First-principles data

[r²SCAN+SOC] Cs2Rb3AuP2 (space group P63/mmc): valence-band spin splitting Δ_v = 0.00 meV, VB spin-splitting coefficient α = 0.00 eV Å, conduction-electron spin splitting = 0.00 meV, spin-splitting strength α in the conduction band = 0.00 eV Å
[r2SCAN] perovskite SrIrO3 (space group Pnma), (011) surface: surface energy per unit area = 1.2 J/m2
[r²SCAN with HSE06 band edges] lithium niobate-type magnesium titanium trioxide, Gd incorporated on the Mg sublattice (remark: further charges may be stable): number of unpaired non-4f electrons (q = +1) = 0.00, number of unpaired non-4f electrons (q = 0) = 1
[r2SCAN] Ba₅Bi₂O₉(O₂) (space group No. 5): energy above the ground-state hull = 5 meV/atom, E_coh per atom = 4.69 eV per atom, mass per unit volume = 6.84 g/cm3, heat of formation with spin-orbit effects included = -2.088 eV per atom
[r2SCAN] CaPdGa₂Si (space group No. 107): cell volume per atom = 19 A^3/atom
[PBEsol] TiSiTaC₃ (space group No. 44): resistivity ρ at 300 K = 24 micro-ohm cm
[r²SCAN+rVV10] Bi6MnSe10 (space group R-3m): net spin moment = 0.3 μB/atom
[r2SCAN] Sr₂CuAu₃Ge₄ (space group No. 115): number of 3d electrons per copper atom in filled states = 9.7, mean energy of the filled copper 3d states measured from the Fermi level = -2.90 eV, number of 5d electrons per gold atom in filled states = 9.6, mean energy of the filled gold 5d states measured from the Fermi level = -5.23 eV, number of 4s electrons per germanium atom in filled states = 1.7, mean energy of the filled germanium 4s states measured from the Fermi level = -8.44 eV